DFT results

Task: estimate the r2SCAN result for hexagonal close-packed nickel (600 K) (remark: metallic, and in good metals electrons carry most of the heat; by PBEsol, their part is 310 W/(m K) at 300 K; the lattice part leaves out scattering by electrons, so may be too high).
Answer: phononic part of the thermal conductivity for heat flow along the crystallographic a axis 9.7 W/m-K, κ_ph ∥ b 9.7 W/m-K and c-axis lattice thermal conductivity 7.0 W/m-K

Q: What does r2SCAN give for YSc3Hf (#2)?
A: The density of states at the Fermi energy including spin-orbit interaction is 0.98 per eV per atom and the cohesive energy per atom with spin-orbit coupling (SOC) is 4.36 eV atom⁻¹.

Q: What does r2SCAN give for MgEr on Cd2SeTe(001)?
A: The interfacial energy is -1.39 J/m2.

Task: estimate the r2SCAN result for Li4SrYb2P4 (#71).
Answer: mean atomic volume 18 Å³/atom

Task: estimate the r2SCAN result for Ti5NbNi4 (#123).
Answer: G-modulus 47.3 GPa, Young's modulus E 129 GPa, Poisson's ratio 0.36, mass per unit volume 6.60 g cm⁻³, K 159 GPa and elastic anisotropy index Aᵁ 0.13

Q: What does WC give for ZrSi4C5 (#82) (fixed TiSi4C5 cell)?
A: The theoretical min. direct gap is 1.983 eV.

Task: estimate the r2SCAN result for Sc3Fe (#63).
Answer: bulk elastic modulus 61 GPa

Q: What does r2SCAN+U give for Ba2EuPuO6 (#14)?
A: The E above hull is 0.0 meV/atom and the mass per unit volume is 7.64 g cm⁻³.

Task: estimate the r2SCAN result for Mg3CdPb2 (#115).
Answer: mass per unit volume 6.18 g cm⁻³, cohesive energy of the solid 2.06 eV atom⁻¹ and DOS at E_F 0.104 per eV per atom

Q: What does r2SCAN with HSE06 band edges give for a Ce substitutional on Zn (CeZn) in Zn2SeS (#160) (3a site at (0, 0, 0.49)) (remark: further charges may be stable)?
A: The number of unpaired spins in charge state +1 is 1 and the number of unpaired spins in charge state 0 is 2.

Task: estimate the r2SCAN result for NaLa(O2)2 (#141).
Answer: mass per unit volume 4.79 g cm⁻³, decomposition energy (negative if stable) 78 meV/atom and cohesive energy of the solid 4.65 eV atom⁻¹

Q: What does r2SCAN give for La3Pd12Ga (P4/mmm)?
A: The plasma energy ħω_p is 3.17 eV, the Fermi velocity v_F (rms) is 4.62 ×10⁵ m/s, the interconnect figure of merit ρλ is 25.0 ×10⁻¹⁶ Ω m², the lowest Drude plasma frequency is 2.51 eV, the largest principal value of ω_p is 3.45 eV and the ρλ along the most favorable axis is 20.8 ×10⁻¹⁶ Ω m².

Task: estimate the r2SCAN+U+rVV10 result for MnSO3·3H2O (P212121).
Answer: mean combined spin moment of each Mn atom and the polarization it induces 5 μ_B

Q: What does G0W0@r2SCAN give for ZrTa2N (I4/mmm)?
A: The G0W0 quasiparticle lifetime of electrons 2 eV above the Fermi level is 7.7 fs, the G₀W₀ IMFP for 2 eV electrons is 4.5 nm, the G₀W₀ IMFP for 5 eV electrons is 0.9 nm, the τ_h at 2 eV (G₀W₀) is 3.4 fs and the hole IMFP at 2 eV (G0W0) is 1.28 nm.

Q: What does HSE06+D3(BJ) give for C4H6Te4 (#14) (remark: doubtful: the cells may differ in a second way, such as a distortion that only some of them made, so their differences needn't come from the stated change)?
A: The theoretical energy band gap is 0.0 eV.

Task: estimate the PET-MAD-S 1.6 (machine-learned potential) result for In3AlN3Sb (#6).
Answer: mean atomic volume 19 Å³/atom

Task: estimate the r2SCAN + SOC result for Hf2ZrTaCo8 (#160).
Answer: spin magnetization μ₀M 0.64 T

Q: What does r2SCAN+rVV10 give for the (100) face of Ba12Ga3O4 (#204) (terminated by a half-occupied layer of O over 2 Ba)?
A: The electron work function is 2.2 eV.

Q: What does r2SCAN give for CaIrPdGa2 (P4/nmm)?
A: The imaginary part of the interband dielectric function at 0.5 eV is 76, the imaginary part of the interband dielectric function at 0.75 eV is 79, the imaginary part of the interband dielectric function at 1 eV is 40, the imaginary part of the interband dielectric function at 1.25 eV is 28, the imaginary part of the interband dielectric function at 1.5 eV is 20 and the imaginary part of the interband dielectric function at 2 eV is 17.

Task: estimate the r2SCAN+rVV10 result for BaZrO3(100) (Pm-3m) covered by ErAuSn(100) (F-43m).
Answer: work of interfacial separation 1.08 J/m2, d_min (film–substrate) 2.27 angstrom and interface dipole potential 1.80 eV

Task: estimate the r2SCAN + SOC result for p-type carriers in MgHfNi2Bi2 (#122) (remark: The undoped crystal's own electrons and holes change the coefficient by 10 μV/K or more up to 10¹⁸ per cm³ at 300 K, up to 10¹⁹ at 600 K and up to 10²⁰ at 900 K, and the second set's often at heavier doping and lower temperature too. Those values hang on the gap, and on giving electrons and holes the same relaxation time. HSE06 gives these bands a gap of 0.26 eV).
Answer: thermoelectric power (TEP) at 600 K with doping of 1e+18 per cubic centimetre 48 μV/K, thermoelectric power (TEP) at 600 K with doping of 1e+19 per cubic centimetre 140 μV/K, thermoelectric power (TEP) at 600 K with doping of 1e+20 per cubic centimetre 146 μV/K and thermoelectric power (TEP) at 600 K with doping of 1e+21 per cubic centimetre 70 μV/K

Task: estimate the r2SCAN result for manganese(III) fluoride (#167).
Answer: magnetic moment per atom 1.0 μ_B/atom

Task: estimate the r2SCAN+U result for BaMnUO6 (#149).
Answer: mean Bader charge on barium atoms 1.70 e, mean Bader charge on manganese atoms 1.99 e, mean Bader charge on uranium atoms 2.98 e and mean Bader charge on oxygen atoms -1.11 e

Task: estimate the r2SCAN result for Ti2RhCu (#139).
Answer: mean atomic volume 15 Å³/atom